Calculations on RaHf(AsO4)2 in C2/m with DFT-r2SCAN yield a m_h* along b of 2.1 mₑ, an effective mass of holes at an angle of 12° to [10−1] of 2.7 mₑ and an effective mass of holes at an angle of 9° to [101] of 23 mₑ.
With DFT-r2SCAN, we obtain for TbBi2O4Br in P4/mmm a m_h* (ab plane) of 1.1 mₑ and a m_h* along c of 0.93 mₑ.
Calculations on Cs2SrH4 (cesium strontium hydride) in I4/mmm with r2SCAN+rVV10 yield a m_h* (ab plane) of 1.2 mₑ and a m_h* along c of 4.0 mₑ.
With r2SCAN+rVV10, we obtain for K2MnSe2 (potassium manganese selenide) in Ibam a m_h* along c of 2.6 mₑ, a m_h* along b of 10 mₑ and an effective mass of holes in the a direction of 12 mₑ.
With r2SCAN+U+rVV10, we obtain for CsLiCoBr4 (cesium lithium cobalt bromide) in P2_1/m a m_h* along b of 0.63 mₑ and an effective mass of holes in the a direction of 17 mₑ.
With DFT-r2SCAN, we obtain for PbTe5O11 in C2/c a m_h* along b of 2.3 mₑ, an effective mass of holes at 3° to the c-axis of 4.0 mₑ and an effective mass of holes at 3° to the bc-plane normal of 5.5 mₑ.
Calculations on Rb2HCl in R-3m with r2SCAN+rVV10 yield a m_h* (ab plane) of 5.1 mₑ.
Calculations on diaboleite (Pb2Cu(OH)4Cl2) with r2SCAN+rVV10 yield a m_h* along c of 0.64 mₑ.
With r2SCAN+U, we obtain for hureaulite (Mn5(HPO4)2(PO4)2·4H2O) a hole eff. mass (16° from a) of 18 mₑ, a m_h* along b of 23 mₑ and a m_h at 16° to the (001) plane normal of 26 mₑ.
Calculations on α-Tb2S3 with DFT-r2SCAN yield a m_h* along c of 0.46 mₑ, an effective mass of holes in the a direction of 0.88 mₑ and a m_h* along b of 1.8 mₑ.
Calculations on Tl2TiCl2F4 in C2/m with DFT-r2SCAN yield a m_h* along b of 0.64 mₑ, an effective mass of holes at 12° to the c-axis of 2.3 mₑ and an effective mass of holes at 12° to the bc-plane normal of 12 mₑ.
Calculations on Cs4TlSbCl12 in I4_1/amd with r2SCAN+rVV10 yield a m_h* (ab plane) of 8.8 mₑ and a m_h* along c of 5.2 mₑ.